- NiIr7 (Fm-3m): r2SCAN meta-GGA computed energy gap 0.00 eV
- Zr5As2Te4 (R-3m): r²SCAN+rVV10 Zr 4d electron count per atom (filled states) 3.2, barycentre of the filled part of the Zr 4d band referenced to the Fermi energy -2.82 eV, As 4s electron count per atom (filled states) 1.5, barycentre of the filled part of the As 4s band referenced to the Fermi energy -12.00 eV, As 4p electron count per atom (filled states) 3.7, barycentre of the filled part of the As 4p band referenced to the Fermi energy -4.11 eV
- a-Te–O (33.3 at.% Te and 66.7 at.% O), interstitial oxygen, avg. over sites: HSE06 hybrid DFT (remark: this method missed its lab check; a learned potential made the glass) unrelaxed charge transition level from E_VBM, +1 → 0 in the +1 geometry 2.39 eV, +1 → 0 charge transition level below the conduction band bottom, atoms fixed in the relaxed structure of charge state +1 1.53 eV, unrelaxed charge transition level from E_VBM, 0 → -1 in the 0 geometry 3.75 eV, 0 → -1 charge transition level below the conduction band bottom, atoms fixed in the relaxed structure of charge state 0 0.17 eV, unrelaxed charge transition level from E_VBM, -1 → 0 in the -1 geometry 0.31 eV, -1 → 0 charge transition level below the conduction band bottom, atoms fixed in the relaxed structure of charge state -1 3.62 eV
- Pt2Cu5 (C2/c): r2SCAN meta-GGA interband imaginary permittivity ε″ at 0.5 eV 70, interband imaginary permittivity ε″ at 0.75 eV 42, interband imaginary permittivity ε″ at 1 eV 42, interband imaginary permittivity ε″ at 1.25 eV 35, interband imaginary permittivity ε″ at 1.5 eV 28, interband imaginary permittivity ε″ at 2 eV 18
- Sr4SbNTe (Cmcm), at 300 K: r²SCAN+rVV10 κL,a 2.4 W/m-K, phonon thermal conductivity along b 1.3 W/m-K, κL along c 2.4 W/m-K
- AlGeTe3 (P-31m): r²SCAN+rVV10 rms displacement of Al along c at 298 K 0.149 Å, √⟨u_⊥c²⟩ of Al at 298 K 0.108 Å, rms displacement of Ge along c at 298 K 0.141 Å, √⟨u_⊥c²⟩ of Ge at 298 K 0.095 Å, rms displacement of Te along c at 298 K 0.132 Å, √⟨u_⊥c²⟩ of Te at 298 K 0.103 Å
- AlB2Co5Sc2 (P4/mbm): r2SCAN meta-GGA compression modulus 182 GPa
- AlAuSSe (Pm): HSE06+D3(BJ) V/N 22.1 Å^3/atom
- cubic ZrO2 (110) with a cubic Y2O3 (110) overlayer: r²SCAN+rVV10 work per unit area to separate the interface into two free surfaces 3.21 J/m^2, d_min (film–substrate) 2.10 Å, interface dipole barrier -1.04 eV
- SSe2 (P21/c): r2SCAN meta-GGA compression modulus 11 GPa
- Ca4GeN4 (P21/c), vacant germanium site, in the growth environment that most promotes this defect: r²SCAN with HSE06 band edges formation energy for EF in the middle of the band gap 3.48 eV
- AgCsF6Te (P1): r2SCAN meta-GGA electron effective mass at 19° from [1−11] 1.1 m_0, electron effective mass at 23° from [10−1] 1.8 m_0, electron effective mass at 8° from [011] 2.9 m_0
- Al2Mn (P4/mmm), ferromagnetic alignment: DFT (PBEsol) length of lattice vector a 4.203 Å, c-axis length 2.636 Å, density ρ 3.884 g/cm³, mean distance to the closest neighbouring atom 2.481 Å
- SrIr3Si2 (P6/mmm): r2SCAN meta-GGA computed energy gap 0.00 eV
- Nb2Ta4W5 (P-1): r2SCAN meta-GGA absorption cross section per unit volume of a small sphere in water from 400 to 700 nm 13 μm²/μm³, absorption cross section per unit volume of a small sphere in water from 700 to 1350 nm 4.8 μm²/μm³
- C12H22O4 (P-1): r²SCAN+rVV10 hole effective mass at 17° from [11−1] 29 m_0
- cubic spinel ZIS, indium on the zinc site, in the growth environment that most promotes this defect: r²SCAN with HSE06 band edges formation energy for EF in the middle of the band gap -0.64 eV
- NiSi2Y (R-3m): r2SCAN meta-GGA Bader volume averaged over Y sites 15.6 Å³, Bader volume averaged over Ni sites 14.8 Å³, Bader volume averaged over Si sites 17.7 Å³
- Cu2Pd (I4/mmm): r2SCAN meta-GGA DOS at the Fermi level 0.26 per eV per atom
- Ge2VO6 (P21/c): r²SCAN+U site-projected magnetic moment of V 0.77 Bohr magnetons
- YO (P-3m1): r²SCAN+rVV10 average Bader charge of Y 1.84 e, average Bader charge of O -1.49 e
- CrNiPt3 (Cmcm): r2SCAN meta-GGA compression modulus 225 GPa
- NiPtS4 (P2/m): r²SCAN+rVV10 root-mean-square displacement of Ni along one axis at 0 K 0.039 Å, root-mean-square displacement of Pt along one axis at 0 K 0.029 Å, root-mean-square displacement of S along one axis at 0 K 0.047 Å
- CaGeNi2P (I4mm): r2SCAN meta-GGA Ni quadrupolar coupling magnitude 4.32 MHz, frequency of the uppermost Ni NQR line 2.49 MHz, principal component of the electric field gradient at the germanium site 8.53 ×10²¹ V/m², electric field gradient asymmetry η at the germanium nucleus 0.00, Ge quadrupolar coupling magnitude 40.4 MHz, frequency of the uppermost Ge NQR line 6.74 MHz
- KBaVF6 (P3m1), neutral Li interstitial, 27-atom cell: r2SCAN meta-GGA net μ_spin per cell 7 Bohr magnetons, maximum site-projected spin moment 1.978 Bohr magnetons
- Br3I4Sc3Se (P3m1): r²SCAN+rVV10 principal component of the electric field gradient at the bromine site -15.4 ×10²¹ V/m², electric field gradient asymmetry η at the bromine nucleus 0.18, Br quadrupolar coupling magnitude 115 MHz, frequency of the uppermost Br NQR line 57.6 MHz
- barium magnesium carbonate (R-3), lithium substituting for magnesium, in the growth environment that most promotes this defect: r²SCAN with HSE06 band edges (remark: further charges may be stable) formation energy for EF in the middle of the band gap -0.63 eV
- La3O6Sc (R-3): r2SCAN meta-GGA density ρ 5.61 g/cm³, ΔE vs. competing phases 44 meV atom⁻¹, cohesive energy (E_coh) 7.00 eV atom⁻¹
- amorphous Hf0.9Er0.1O1.95 on GaN: r²SCAN with hybrid band edges (remark: a learned potential made the glass; this method failed a lab check: barrier for electrons; 4f levels left out) electron barrier height 1.82 eV
- Mn2MoN (R3m), -1% biaxial strain in the (11-20) plane: r2SCAN meta-GGA (remark: doubtful) V/N 11.2 Å^3/atom
- CoFeGaRu (F-43m): r2SCAN meta-GGA (remark: metallic, and in good metals electrons carry most of the heat) Pugh ratio (K/G) 2.41, longitudinal elastic wave velocity (vl) 5.88 km s⁻¹, shear-wave speed cs 3.04 km s⁻¹, average sound velocity 3.40 km s⁻¹, Debye temperature 437 K, amorphous limit of the lattice thermal conductivity 1.2 W/m-K
- chalcopyrite AgInSe2 (I-42d): DFT (PBEsol) Hill-averaged shear modulus GH 14.30 GPa, aggregate Young's modulus Y (VRH) 39.43 GPa, elastic stiffness constant C11 65.62 GPa, elastic stiffness constant C12 48.75 GPa, elastic stiffness constant C13 48.32 GPa, elastic stiffness constant C33 64.53 GPa